DFT results

Q: What does r²SCAN+U give for Mn3SnO8 (space group P63mc) (at 300 K)?
A: The third-order anharmonic force in classically sampled thermal configurations as a percent of the harmonic force is 13, the 4ph percentage of the scattering rate of heat-carrying modes is 2 and the tunnelling contribution as a percentage of thermal conductivity is 1.

Q: What does r²SCAN give for Zn3B7O13F boracite (at 600 K)?
A: The third-order anharmonic force in classically sampled thermal configurations as a percent of the harmonic force is 16, the 4ph percentage of the scattering rate of heat-carrying modes is 10 and the tunnelling contribution as a percentage of thermal conductivity is 33.

Q: What does r²SCAN give for Cu3PS4 (space group Pmn21) (at 300 K)?
A: The third-order anharmonic force in classically sampled thermal configurations as a percent of the harmonic force is 22, the 4ph percentage of the scattering rate of heat-carrying modes is 14 and the tunnelling contribution as a percentage of thermal conductivity is 3.

Task: estimate the r²SCAN result for Nd2S3 (space group Pnma) (at 600 K).
Answer: third-order anharmonic force in classically sampled thermal configurations as a percent of the harmonic force 22, 4ph percentage of the scattering rate of heat-carrying modes 8 and tunnelling contribution as a percentage of thermal conductivity 18

Task: estimate the r²SCAN+rVV10 result for USrP2S8 (space group P42/mbc) (at 300 K).
Answer: third-order anharmonic force in classically sampled thermal configurations as a percent of the harmonic force 17, 4ph percentage of the scattering rate of heat-carrying modes 6 and tunnelling contribution as a percentage of thermal conductivity 8

Task: estimate the r²SCAN+rVV10 result for molybdenite (MoS2) (space group P63/mmc) (at 600 K).
Answer: third-order anharmonic force in classically sampled thermal configurations as a percent of the harmonic force 16, 4ph percentage of the scattering rate of heat-carrying modes 5 and tunnelling contribution as a percentage of thermal conductivity 0.00

Task: estimate the r²SCAN result for CdBaPF (space group P4/nmm) (at 300 K).
Answer: third-order anharmonic force in classically sampled thermal configurations as a percent of the harmonic force 22, 4ph percentage of the scattering rate of heat-carrying modes 10 and tunnelling contribution as a percentage of thermal conductivity 3

Task: estimate the r²SCAN result for NiCo5S8 (space group F-43m) (at 300 K).
Answer: third-order anharmonic force in classically sampled thermal configurations as a percent of the harmonic force 17, 4ph percentage of the scattering rate of heat-carrying modes 3 and tunnelling contribution as a percentage of thermal conductivity 1

Task: estimate the r²SCAN+U result for LiCoPO4 (space group C2/c) (at 600 K).
Answer: third-order anharmonic force in classically sampled thermal configurations as a percent of the harmonic force 20, 4ph percentage of the scattering rate of heat-carrying modes 14 and tunnelling contribution as a percentage of thermal conductivity 17

Q: What does r²SCAN+U give for murdochite-type MnNi6O8 (space group Fm-3m) (at 600 K)?
A: The third-order anharmonic force in classically sampled thermal configurations as a percent of the harmonic force is 21, the 4ph percentage of the scattering rate of heat-carrying modes is 11 and the tunnelling contribution as a percentage of thermal conductivity is 9.

Task: estimate the r²SCAN result for In2BaF8 (space group C2/m) (at 300 K).
Answer: third-order anharmonic force in classically sampled thermal configurations as a percent of the harmonic force 18, 4ph percentage of the scattering rate of heat-carrying modes 6 and tunnelling contribution as a percentage of thermal conductivity 17

Q: What does r²SCAN give for SnPr2S5 (space group Pbam) (at 300 K)?
A: The third-order anharmonic force in classically sampled thermal configurations as a percent of the harmonic force is 17, the 4ph percentage of the scattering rate of heat-carrying modes is 15 and the tunnelling contribution as a percentage of thermal conductivity is 10.

Task: estimate the r²SCAN result for Fe2AlB2 (space group Cmmm) (at 300 K).
Answer: third-order anharmonic force in classically sampled thermal configurations as a percent of the harmonic force 13, 4ph percentage of the scattering rate of heat-carrying modes 4 and tunnelling contribution as a percentage of thermal conductivity 0.00

Task: estimate the r²SCAN+U result for Mn2O3F (space group Amm2) (at 300 K).
Answer: third-order anharmonic force in classically sampled thermal configurations as a percent of the harmonic force 15, 4ph percentage of the scattering rate of heat-carrying modes 8 and tunnelling contribution as a percentage of thermal conductivity 1

Task: estimate the r²SCAN result for CaTiB2O6 (space group R-3) (at 600 K).
Answer: third-order anharmonic force in classically sampled thermal configurations as a percent of the harmonic force 19, 4ph percentage of the scattering rate of heat-carrying modes 10 and tunnelling contribution as a percentage of thermal conductivity 14

Task: estimate the r²SCAN result for D023 Pd3Mn (at 600 K).
Answer: third-order anharmonic force in classically sampled thermal configurations as a percent of the harmonic force 25, 4ph percentage of the scattering rate of heat-carrying modes 13 and tunnelling contribution as a percentage of thermal conductivity 16

Task: estimate the r²SCAN result for monoclinic Cu2SiS3 (at 300 K).
Answer: third-order anharmonic force in classically sampled thermal configurations as a percent of the harmonic force 20, 4ph percentage of the scattering rate of heat-carrying modes 13 and tunnelling contribution as a percentage of thermal conductivity 3

Q: What does r²SCAN give for AgKCO3 (space group Ibca) (at 300 K)?
A: The third-order anharmonic force in classically sampled thermal configurations as a percent of the harmonic force is 14.

Task: estimate the r²SCAN+U result for GaNiO3 (space group P-1) (at 300 K).
Answer: third-order anharmonic force in classically sampled thermal configurations as a percent of the harmonic force 14, 4ph percentage of the scattering rate of heat-carrying modes 4 and tunnelling contribution as a percentage of thermal conductivity 3

Task: estimate the r²SCAN result for olivine-type Mg2SiS4 (space group Pnma) (at 600 K).
Answer: third-order anharmonic force in classically sampled thermal configurations as a percent of the harmonic force 23, 4ph percentage of the scattering rate of heat-carrying modes 11 and tunnelling contribution as a percentage of thermal conductivity 21

Task: estimate the r²SCAN result for Y2OS2 (space group P21/c) (at 600 K).
Answer: third-order anharmonic force in classically sampled thermal configurations as a percent of the harmonic force 21, 4ph percentage of the scattering rate of heat-carrying modes 8 and tunnelling contribution as a percentage of thermal conductivity 20

Task: estimate the r²SCAN result for monoclinic HfO2 (at 300 K).
Answer: third-order anharmonic force in classically sampled thermal configurations as a percent of the harmonic force 12, 4ph percentage of the scattering rate of heat-carrying modes 3 and tunnelling contribution as a percentage of thermal conductivity 3

Q: What does r²SCAN+U give for Nb4MnO12 (space group P1) (at 300 K)?
A: The third-order anharmonic force in classically sampled thermal configurations as a percent of the harmonic force is 14, the 4ph percentage of the scattering rate of heat-carrying modes is 6 and the tunnelling contribution as a percentage of thermal conductivity is 9.

Q: What does r²SCAN+rVV10 give for Lu2CCl2 (space group R-3m) (at 300 K)?
A: The third-order anharmonic force in classically sampled thermal configurations as a percent of the harmonic force is 17, the 4ph percentage of the scattering rate of heat-carrying modes is 5 and the tunnelling contribution as a percentage of thermal conductivity is 1.

Q: What does r²SCAN give for Cr3Se3S (space group Cm) (at 600 K)?
A: The third-order anharmonic force in classically sampled thermal configurations as a percent of the harmonic force is 25, the 4ph percentage of the scattering rate of heat-carrying modes is 8 and the tunnelling contribution as a percentage of thermal conductivity is 7.

Q: What does r²SCAN give for Ca4SbAsO (space group I4mm) (at 600 K)?
A: The third-order anharmonic force in classically sampled thermal configurations as a percent of the harmonic force is 23, the 4ph percentage of the scattering rate of heat-carrying modes is 15 and the tunnelling contribution as a percentage of thermal conductivity is 14.

Q: What does r²SCAN give for RbAuS2O8 (space group P-1) (at 300 K)?
A: The third-order anharmonic force in classically sampled thermal configurations as a percent of the harmonic force is 13.

Task: estimate the r²SCAN result for Ti3P-type Nb3Si (space group P42/n) (at 300 K).
Answer: third-order anharmonic force in classically sampled thermal configurations as a percent of the harmonic force 12, 4ph percentage of the scattering rate of heat-carrying modes 2 and tunnelling contribution as a percentage of thermal conductivity 2

Q: What does r²SCAN give for Ni3Cs2S4 (space group Fmmm) (at 300 K)?
A: The third-order anharmonic force in classically sampled thermal configurations as a percent of the harmonic force is 20, the 4ph percentage of the scattering rate of heat-carrying modes is 10 and the tunnelling contribution as a percentage of thermal conductivity is 3.

Q: What does r²SCAN+U give for MnDy2BaO5 (space group Pnma) (at 600 K)?
A: The third-order anharmonic force in classically sampled thermal configurations as a percent of the harmonic force is 20, the 4ph percentage of the scattering rate of heat-carrying modes is 14 and the tunnelling contribution as a percentage of thermal conductivity is 34.

Q: What does r²SCAN give for GaInS3 (space group P61) (at 300 K)?
A: The third-order anharmonic force in classically sampled thermal configurations as a percent of the harmonic force is 18, the 4ph percentage of the scattering rate of heat-carrying modes is 7 and the tunnelling contribution as a percentage of thermal conductivity is 5.

Task: estimate the r²SCAN result for IrYSr3O6 (space group R-3c) (at 600 K).
Answer: third-order anharmonic force in classically sampled thermal configurations as a percent of the harmonic force 21, 4ph percentage of the scattering rate of heat-carrying modes 10 and tunnelling contribution as a percentage of thermal conductivity 19